DFT results

Task: estimate the DFT-r2SCAN result for half-Heusler ZrPdGe [F-43m, #216].
Answer: energy of formation -0.85 eV/atom

Task: estimate the r2SCAN+rVV10 result for Sr2CuAs2 [C2/m, #12].
Answer: energy of formation -1.03 eV/atom

Task: estimate the DFT-r2SCAN result for Zr3Pd2Pt [P2_1/m, #11].
Answer: energy of formation -0.85 eV/atom

Q: What does DFT-PBEsol give for HfSnS4 [Imma, #74]?
A: The energy of formation is -0.95 eV/atom.

Task: estimate the DFT-r2SCAN result for Ta4NiP [I422, #97].
Answer: energy of formation -0.62 eV/atom

Task: estimate the DFT-r2SCAN result for Cu3AlO6 [C2/m, #12].
Answer: energy of formation -1.24 eV/atom

Task: estimate the r2SCAN+rVV10 result for Cs2MgGeS4 [Fddd, #70].
Answer: energy of formation -1.26 eV/atom

Q: What does DFT-r2SCAN give for La4SiO2 [Cmcm]?
A: The energy of formation is -1.95 eV/atom.

Task: estimate the DFT-r2SCAN result for MnHf2TaN5 [Cm, #8].
Answer: energy of formation -1.42 eV/atom

Q: What does DFT-HSE06 give for La6In2NO [Fm-3m, #225] (remark: doubtful: it includes the strain energy of another functional's geometry)?
A: The energy of formation is -1.29 eV/atom.

Task: estimate the r2SCAN+rVV10 result for LiEuBi [Pnma].
Answer: energy of formation -0.97 eV/atom

Task: estimate the DFT-HSE06 result for PtTe3 [P4/mmm, #123] (remark: doubtful: it includes the strain energy of another functional's geometry).
Answer: energy of formation 0.04 eV/atom

Q: What does DFT-PBEsol give for PbMoF6 [I4/m, #87]?
A: The energy of formation is -2.39 eV/atom.

Task: estimate the DFT-HSE06 result for BaAu3Ni2 [P6/mmm, #191].
Answer: energy of formation -0.23 eV/atom

Q: What does DFT-r2SCAN give for Nb24As17S10 [Cm, #8]?
A: The energy of formation is -0.94 eV/atom.

Q: What does DFT (LDA) give for Ti3GaC2 MAX phase?
A: The energy of formation is -0.90 eV/atom.